| Crystal | Symmetry | Theory | Lowest IR-active phonon frequency [cm^-1] |
|---|---|---|---|
| Gd2W4O15 | P-1 | derived from displacements and Berry phases for the dielectric response (r2SCAN+U+rVV10) | 79 |